With HSE06 + SOC, we obtain for negative charge carriers (e⁻) in Ag2GeTe3 in Cmc2_1 a Seebeck coefficient S at T = 900 K and doping concentration 1e+18 cm⁻³ of -113 μV K⁻¹, a Seebeck coefficient S at T = 900 K and doping concentration 1e+19 cm⁻³ of -327 μV K⁻¹, a Seebeck coefficient S at T = 900 K and doping concentration 1e+20 cm⁻³ of -228 μV K⁻¹ and a Seebeck coefficient S at T = 900 K and doping concentration 1e+21 cm⁻³ of -97 μV K⁻¹.
Calculations on negative charge carriers (e⁻) in Sr2Ca2Bi2O in I4/mmm with r²SCAN + SOC (remark: The undoped crystal's own electrons and holes change the coefficient by 10 μV/K or more up to 10¹⁸ per cm³ at 900 K, and the second set's often at heavier doping and lower temperature too. Those values hang on the gap, and on giving electrons and holes the same relaxation time. r2SCAN usually makes a gap too narrow. HSE06 gives these bands a gap of 0.75 eV) yield a Seebeck coefficient S at T = 900 K and doping concentration 1e+18 cm⁻³ of -282 μV K⁻¹, a Seebeck coefficient S at T = 900 K and doping concentration 1e+19 cm⁻³ of -284 μV K⁻¹ and a Seebeck coefficient S at T = 900 K and doping concentration 1e+20 cm⁻³ of -129 μV K⁻¹.
With r²SCAN + SOC, we obtain for hole carriers in iodyl fluoride (IO2F) in P2_12_12_1 a Seebeck coefficient S at T = 900 K and doping concentration 1e+18 cm⁻³ of 789 μV K⁻¹, a Seebeck coefficient S at T = 900 K and doping concentration 1e+19 cm⁻³ of 590 μV K⁻¹, a Seebeck coefficient S at T = 900 K and doping concentration 1e+20 cm⁻³ of 393 μV K⁻¹ and a Seebeck coefficient S at T = 900 K and doping concentration 1e+21 cm⁻³ of 200 μV K⁻¹.
With HSE06 + SOC, we obtain for hole carriers in Mg2Ga2S5 in P-3m1 a Seebeck coefficient S at T = 900 K and doping concentration 1e+18 cm⁻³ of 742 μV K⁻¹, a Seebeck coefficient S at T = 900 K and doping concentration 1e+19 cm⁻³ of 544 μV K⁻¹, a Seebeck coefficient S at T = 900 K and doping concentration 1e+20 cm⁻³ of 346 μV K⁻¹ and a Seebeck coefficient S at T = 900 K and doping concentration 1e+21 cm⁻³ of 148 μV K⁻¹.
Calculations on hole carriers in In2(CN2)3 in R-3c with r²SCAN + SOC yield a Seebeck coefficient S at T = 900 K and doping concentration 1e+18 cm⁻³ of 815 μV K⁻¹, a Seebeck coefficient S at T = 900 K and doping concentration 1e+19 cm⁻³ of 617 μV K⁻¹, a Seebeck coefficient S at T = 900 K and doping concentration 1e+20 cm⁻³ of 418 μV K⁻¹ and a Seebeck coefficient S at T = 900 K and doping concentration 1e+21 cm⁻³ of 220 μV K⁻¹.
With r²SCAN + SOC, we obtain for negative charge carriers (e⁻) in Ce(AsO4)F in Pnma (remark: The undoped crystal's own electrons and holes change the coefficient by 10 μV/K or more up to 10¹⁸ per cm³ at 900 K, and the second set's often at heavier doping and lower temperature too. Those values hang on the gap, and on giving electrons and holes the same relaxation time. r2SCAN usually makes a gap too narrow; The electrons are so heavy that they may hop rather than move in bands, which the calculation assumes) a Seebeck coefficient S at T = 900 K and doping concentration 1e+18 cm⁻³ of -690 μV K⁻¹, a Seebeck coefficient S at T = 900 K and doping concentration 1e+19 cm⁻³ of -749 μV K⁻¹, a Seebeck coefficient S at T = 900 K and doping concentration 1e+20 cm⁻³ of -554 μV K⁻¹ and a Seebeck coefficient S at T = 900 K and doping concentration 1e+21 cm⁻³ of -354 μV K⁻¹.
Calculations on electrons in Ca3Ga2Ge4O14 in C2 with r²SCAN + SOC yield a Seebeck coefficient S at T = 900 K and doping concentration 1e+18 cm⁻³ of -516 μV K⁻¹, a Seebeck coefficient S at T = 900 K and doping concentration 1e+19 cm⁻³ of -320 μV K⁻¹ and a Seebeck coefficient S at T = 900 K and doping concentration 1e+20 cm⁻³ of -142 μV K⁻¹.
Calculations on negative charge carriers (e⁻) in CuGa2AsSe2 in I-4m2 with HSE06 + SOC yield a Seebeck coefficient S at T = 900 K and doping concentration 1e+18 cm⁻³ of -348 μV K⁻¹, a Seebeck coefficient S at T = 900 K and doping concentration 1e+19 cm⁻³ of -175 μV K⁻¹ and a Seebeck coefficient S at T = 900 K and doping concentration 1e+20 cm⁻³ of -100 μV K⁻¹.
Calculations on hole carriers in monocalcium aluminate (CaAl2O4) in P2_1/m with HSE06 + SOC yield a Seebeck coefficient S at T = 900 K and doping concentration 1e+18 cm⁻³ of 724 μV K⁻¹, a Seebeck coefficient S at T = 900 K and doping concentration 1e+19 cm⁻³ of 526 μV K⁻¹, a Seebeck coefficient S at T = 900 K and doping concentration 1e+20 cm⁻³ of 330 μV K⁻¹ and a Seebeck coefficient S at T = 900 K and doping concentration 1e+21 cm⁻³ of 158 μV K⁻¹.
With r²SCAN + SOC, we obtain for negative charge carriers (e⁻) in ordered Sr0.2Ca0.8Te in I4/mmm a Seebeck coefficient S at T = 900 K and doping concentration 1e+18 cm⁻³ of -626 μV K⁻¹, a Seebeck coefficient S at T = 900 K and doping concentration 1e+19 cm⁻³ of -429 μV K⁻¹, a Seebeck coefficient S at T = 900 K and doping concentration 1e+20 cm⁻³ of -236 μV K⁻¹ and a Seebeck coefficient S at T = 900 K and doping concentration 1e+21 cm⁻³ of -82 μV K⁻¹.
With HSE06 + SOC, we obtain for electrons in Ag4HgGe2S7 in Cc a Seebeck coefficient S at T = 900 K and doping concentration 1e+18 cm⁻³ of -433 μV K⁻¹, a Seebeck coefficient S at T = 900 K and doping concentration 1e+19 cm⁻³ of -242 μV K⁻¹ and a Seebeck coefficient S at T = 900 K and doping concentration 1e+20 cm⁻³ of -89 μV K⁻¹.
Calculations on electrons in AgGe2BO6 in C2/c with HSE06 + SOC yield a Seebeck coefficient S at T = 900 K and doping concentration 1e+18 cm⁻³ of -521 μV K⁻¹, a Seebeck coefficient S at T = 900 K and doping concentration 1e+19 cm⁻³ of -325 μV K⁻¹ and a Seebeck coefficient S at T = 900 K and doping concentration 1e+20 cm⁻³ of -146 μV K⁻¹.
Calculations on negative charge carriers (e⁻) in lead metaantimonate (PbSb2O6) in P-31m with HSE06 + SOC yield a Seebeck coefficient S at T = 900 K and doping concentration 1e+18 cm⁻³ of -524 μV K⁻¹, a Seebeck coefficient S at T = 900 K and doping concentration 1e+19 cm⁻³ of -328 μV K⁻¹ and a Seebeck coefficient S at T = 900 K and doping concentration 1e+20 cm⁻³ of -149 μV K⁻¹.
Calculations on negative charge carriers (e⁻) in Ba5Hf4S13 in I4/mmm with r²SCAN + SOC (remark: The undoped crystal's own electrons and holes change the coefficient by 10 μV/K or more up to 10¹⁸ per cm³ at 900 K, and the second set's often at heavier doping and lower temperature too. Those values hang on the gap, and on giving electrons and holes the same relaxation time. r2SCAN usually makes a gap too narrow. HSE06 gives these bands a gap of 1.37 eV) yield a Seebeck coefficient S at T = 900 K and doping concentration 1e+18 cm⁻³ of -468 μV K⁻¹, a Seebeck coefficient S at T = 900 K and doping concentration 1e+19 cm⁻³ of -336 μV K⁻¹ and a Seebeck coefficient S at T = 900 K and doping concentration 1e+20 cm⁻³ of -153 μV K⁻¹.
Calculations on negative charge carriers (e⁻) in Zr2Ni2AlBi in I-42d with r²SCAN + SOC (remark: The undoped crystal's own electrons and holes change the coefficient by 10 μV/K or more up to 10¹⁸ per cm³ at 600 K and up to 10¹⁹ at 900 K, and the second set's often at heavier doping and lower temperature too. Those values hang on the gap, and on giving electrons and holes the same relaxation time. HSE06 gives these bands a gap of 0.68 eV) yield a Seebeck coefficient S at T = 900 K and doping concentration 1e+18 cm⁻³ of -325 μV K⁻¹, a Seebeck coefficient S at T = 900 K and doping concentration 1e+19 cm⁻³ of -382 μV K⁻¹, a Seebeck coefficient S at T = 900 K and doping concentration 1e+20 cm⁻³ of -312 μV K⁻¹ and a Seebeck coefficient S at T = 900 K and doping concentration 1e+21 cm⁻³ of -138 μV K⁻¹.
With r²SCAN + SOC, we obtain for negative charge carriers (e⁻) in ordered Hg0.25Zn0.75Se in Pmn2_1 a Seebeck coefficient S at T = 900 K and doping concentration 1e+18 cm⁻³ of -355 μV K⁻¹ and a Seebeck coefficient S at T = 900 K and doping concentration 1e+19 cm⁻³ of -174 μV K⁻¹.
Calculations on electrons in Ba2TiSnO6 in Fm-3m with r²SCAN + SOC yield a Seebeck coefficient S at T = 900 K and doping concentration 1e+18 cm⁻³ of -899 μV K⁻¹, a Seebeck coefficient S at T = 900 K and doping concentration 1e+19 cm⁻³ of -701 μV K⁻¹, a Seebeck coefficient S at T = 900 K and doping concentration 1e+20 cm⁻³ of -503 μV K⁻¹ and a Seebeck coefficient S at T = 900 K and doping concentration 1e+21 cm⁻³ of -305 μV K⁻¹.
With r²SCAN + SOC, we obtain for hole carriers in Sb2AsS2 in C2/m (remark: The undoped crystal's own electrons and holes change the coefficient by 10 μV/K or more up to 10¹⁸ per cm³ at 600 K and up to 10¹⁹ at 900 K, and the second set's often at heavier doping and lower temperature too. Those values, of which some even have their sign reversed, hang on the gap, and on giving electrons and holes the same relaxation time. r2SCAN usually makes a gap too narrow. HSE06 gives these bands a gap of 0.59 eV) a Seebeck coefficient S at T = 900 K and doping concentration 1e+18 cm⁻³ of -68 μV K⁻¹, a Seebeck coefficient S at T = 900 K and doping concentration 1e+19 cm⁻³ of 161 μV K⁻¹, a Seebeck coefficient S at T = 900 K and doping concentration 1e+20 cm⁻³ of 159 μV K⁻¹ and a Seebeck coefficient S at T = 900 K and doping concentration 1e+21 cm⁻³ of 61 μV K⁻¹.
Calculations on holes in BiAuSeS in R3m with r²SCAN + SOC (remark: The undoped crystal's own electrons and holes change the coefficient by 10 μV/K or more up to 10¹⁹ per cm³ at 600 K and up to 10²⁰ at 900 K, and the second set's often at heavier doping and lower temperature too. Those values, of which some even have their sign reversed, hang on the gap, and on giving electrons and holes the same relaxation time. r2SCAN usually makes a gap too narrow. HSE06 gives these bands a gap of 0.71 eV) yield a Seebeck coefficient S at T = 900 K and doping concentration 1e+18 cm⁻³ of -25 μV K⁻¹, a Seebeck coefficient S at T = 900 K and doping concentration 1e+19 cm⁻³ of 79 μV K⁻¹, a Seebeck coefficient S at T = 900 K and doping concentration 1e+20 cm⁻³ of 353 μV K⁻¹ and a Seebeck coefficient S at T = 900 K and doping concentration 1e+21 cm⁻³ of 193 μV K⁻¹.
Calculations on electrons in BaB12H12 in P31c with r²SCAN + SOC yield a Seebeck coefficient S at T = 900 K and doping concentration 1e+18 cm⁻³ of -773 μV K⁻¹, a Seebeck coefficient S at T = 900 K and doping concentration 1e+19 cm⁻³ of -575 μV K⁻¹, a Seebeck coefficient S at T = 900 K and doping concentration 1e+20 cm⁻³ of -380 μV K⁻¹ and a Seebeck coefficient S at T = 900 K and doping concentration 1e+21 cm⁻³ of -202 μV K⁻¹.
Calculations on negative charge carriers (e⁻) in BaAl2Ge2 in Pnma with r²SCAN + SOC (remark: The undoped crystal's own electrons and holes change the coefficient by 10 μV/K or more up to 10²⁰ per cm³ at 300 K, up to 10²⁰ at 600 K and up to 10²⁰ at 900 K, and the second set's often at heavier doping and lower temperature too. Those values hang on the overlap, and on giving electrons and holes the same relaxation time. r2SCAN can close a real gap. HSE06 gives these bands no gap) yield a Seebeck coefficient S at T = 900 K and doping concentration 1e+18 cm⁻³ of -30 μV K⁻¹, a Seebeck coefficient S at T = 900 K and doping concentration 1e+19 cm⁻³ of -33 μV K⁻¹, a Seebeck coefficient S at T = 900 K and doping concentration 1e+20 cm⁻³ of -57 μV K⁻¹ and a Seebeck coefficient S at T = 900 K and doping concentration 1e+21 cm⁻³ of -54 μV K⁻¹.
With HSE06 + SOC, we obtain for negative charge carriers (e⁻) in La2Ti3O9 in P-1 a Seebeck coefficient S at T = 900 K and doping concentration 1e+18 cm⁻³ of -731 μV K⁻¹, a Seebeck coefficient S at T = 900 K and doping concentration 1e+19 cm⁻³ of -532 μV K⁻¹, a Seebeck coefficient S at T = 900 K and doping concentration 1e+20 cm⁻³ of -333 μV K⁻¹ and a Seebeck coefficient S at T = 900 K and doping concentration 1e+21 cm⁻³ of -127 μV K⁻¹.
Calculations on hole carriers in BaHf(AsO4)2 in C2/m with HSE06 + SOC yield a Seebeck coefficient S at T = 900 K and doping concentration 1e+18 cm⁻³ of 835 μV K⁻¹, a Seebeck coefficient S at T = 900 K and doping concentration 1e+19 cm⁻³ of 636 μV K⁻¹, a Seebeck coefficient S at T = 900 K and doping concentration 1e+20 cm⁻³ of 438 μV K⁻¹ and a Seebeck coefficient S at T = 900 K and doping concentration 1e+21 cm⁻³ of 242 μV K⁻¹.
With HSE06 + SOC, we obtain for electrons in BaSr5S6 in C2/m a Seebeck coefficient S at T = 900 K and doping concentration 1e+18 cm⁻³ of -636 μV K⁻¹, a Seebeck coefficient S at T = 900 K and doping concentration 1e+19 cm⁻³ of -438 μV K⁻¹, a Seebeck coefficient S at T = 900 K and doping concentration 1e+20 cm⁻³ of -245 μV K⁻¹ and a Seebeck coefficient S at T = 900 K and doping concentration 1e+21 cm⁻³ of -82 μV K⁻¹.